DFT results

| formula | symmetry | functional | result |
|---|---|---|---|
| Ca3NiPt8 | R-3m | r²SCAN | states at the Fermi level per eV per atom of its element (Ca 3d) 0.098; states at the Fermi level per eV per atom of its element (Ni 3d) 0.81; states at the Fermi level per eV per atom of its element (Pt 5d) 0.56 |
| Mg2Co | I4/mcm, No. 140 | r²SCAN | states at the Fermi level per eV per atom of its element (Co 3d) 0.59 |
| Sr2PtGa | R3m, No. 160 | r2SCAN+rVV10 | states at the Fermi level per eV per atom of its element (Sr 4d) 0.69; states at the Fermi level per eV per atom of its element (Pt 5d) 0.31; states at the Fermi level per eV per atom of its element (Ga 4s) 0.068; states at the Fermi level per eV per atom of its element (Ga 4p) 1.12 |
| YMoSi | Pnma, No. 62 | r²SCAN | states at the Fermi level per eV per atom of its element (Y 4d) 0.56; states at the Fermi level per eV per atom of its element (Mo 4d) 0.79; states at the Fermi level per eV per atom of its element (Si 3p) 0.12 |